crystal & space group & case & method & result & experiment \\
\hline
rhombohedral In2GaAlP4 & R3m & at p = 1 GPa & PBEsol & lowest optical phonon at the zone centre (negative if imaginary) 44.26 cm⁻¹ & - \\
rhombohedral NaNCO & R3m & biaxially strained by +1% in the (0001) plane & PBEsol & lowest optical phonon at the zone centre (negative if imaginary) 112.2 cm⁻¹ & - \\
antifluorite Na2Se & - & - & PBEsol & lowest optical phonon at the zone centre (negative if imaginary) 158.9 cm⁻¹; mean lattice thermal conductivity at 300 K 4.269 W/(m K); mean lattice thermal conductivity at 300 K with a single isotope of each element 4.315 W/(m K) & - \\
B2 ScAg & - & +2% axial strain in the [001] direction & PBEsol & lowest optical phonon at the zone centre (negative if imaginary) 166.3 cm⁻¹; resistivity from phonons at 300 K (in the basal plane) 21.78 μΩ cm; resistivity from phonons at 300 K (along c) 23.34 μΩ cm; electron-phonon coupling constant λ 0.394; electrons' mean free path at 300 K 4.798 nm & - \\
inverse perovskite Ba3PbO & Pm-3m & - & PET-OMAD-S (machine-learned potential) & lowest optical phonon at the zone centre (negative if imaginary) 35.35 cm⁻¹ & - \\
TaW & Cmmm & - & r2SCAN & lowest optical phonon at the zone centre (negative if imaginary) 145.0 cm⁻¹ & - \\
AlB2-type YB2 & - & +1.5% biaxial strain parallel to (10-10), zero out-of-plane strain & r2SCAN & lowest optical phonon at the zone centre (negative if imaginary) 333.9 cm⁻¹; electron-phonon coupling constant λ 0.434; electrons' mean free path at 300 K 8.921 nm & - \\
ceria (CeO2) & Fm-3m & biaxially strained by +1% in the (001) plane & r2SCAN & lowest optical phonon at the zone centre (negative if imaginary) 258.8 cm⁻¹ & - \\
trigonal GaAlAs2 & P3m1 & - & PBE & lowest optical phonon at the zone centre (negative if imaginary) 51.46 cm⁻¹ & - \\
rhombohedral NaInO2 & R-3m & lattice parameters set to AgInO2 values & PBEsol & lowest optical phonon at the zone centre (negative if imaginary) -138.9 cm⁻¹ & - \\
tetragonal NbRuGa2 & I-4m2 & - & PET-OMat-S (machine-learned potential) & lowest optical phonon at the zone centre (negative if imaginary) 98.35 cm⁻¹ & - \\
hcp Lu & - & at p = 4 GPa & PBE & lowest optical phonon at the zone centre (negative if imaginary) 75.36 cm⁻¹ & - \\
tetragonal TiSiCN & P4/mmm & - & LDA & lowest optical phonon at the zone centre (negative if imaginary) -250.4 cm⁻¹ & - \\
tetragonal InAl3N2As2 & P-4m2 & - & PET-OMAD-S (machine-learned potential) & lowest optical phonon at the zone centre (negative if imaginary) 49.10 cm⁻¹ & - \\
wurtzite ZnSe & P63mc & at p = 2 GPa & PBEsol & lowest optical phonon at the zone centre (negative if imaginary) 45.78 cm⁻¹; mean lattice thermal conductivity at 300 K 16.76 W/(m K); lattice thermal conductivity across the c axis at 300 K 16.35 W/(m K); lattice thermal conductivity along the c axis at 300 K 17.57 W/(m K); mean lattice thermal conductivity at 300 K with a single isotope of each element 17.54 W/(m K) & ZnSe (F-43m) at ambient pressure: thermal conductivity 0.19 W/(cm K), or 19 W/(m K) (298 K), thermal conductivity 18 W/(m K) (polycrystal, CVD) \\
layered LiRhO2 & R-3m & - & PBEsol & lowest optical phonon at the zone centre (negative if imaginary) 148.9 cm⁻¹ & - \\
tetragonal Li2CN2 & I4/mmm & shear strain of +3.6% between the [100] and [001] directions & PBEsol & lowest optical phonon at the zone centre (negative if imaginary) 284.8 cm⁻¹; lattice thermal conductivity across the c axis at 300 K 16.77 W/(m K) & - \\
2H-SiC & - & biaxially strained by +3% in the (0001) plane & PBE & lowest optical phonon at the zone centre (negative if imaginary) 257.1 cm⁻¹; mean electronic relative permittivity 7.233; long-wavelength refractive index (mean over directions) 2.689; birefringence (extraordinary less ordinary index) 0.017 & unstrained SiC (2H, P63mc): electronic permittivity 6.51 (in the basal plane), refractive index 2.6686 (at 500 nm); unstrained SiC (moissanite, P63mc): size of the birefringence 0.043 (synthetic) \\
L12 PdCu3 & - & biaxially strained by +0.8% in the (001) plane & MEAM (force field) & lowest optical phonon at the zone centre (negative if imaginary) 120.5 cm⁻¹ & - \\
trigonal Zr3CN2 & P-3m1 & - & PET-MAD-S 1.6 (machine-learned potential) & lowest optical phonon at the zone centre (negative if imaginary) 129.6 cm⁻¹ & - \\
tetragonal RbBr2I & P4/mmm & - & PBEsol & lowest optical phonon at the zone centre (negative if imaginary) -31.00 cm⁻¹ & - \\
tetragonal Hf3ZrSe8 & P-4m2 & - & MACE-MPA-0 (machine-learned potential) & lowest optical phonon at the zone centre (negative if imaginary) -37.62 cm⁻¹ & - \\
cubic RbBiO3 & Pm-3m & - & BLYP & lowest optical phonon at the zone centre (negative if imaginary) 73.88 cm⁻¹ & - \\
tetragonal NbMo3 & P4/mmm & - & PET-MAD-S 1.6 (machine-learned potential) & lowest optical phonon at the zone centre (negative if imaginary) 135.1 cm⁻¹ & - \\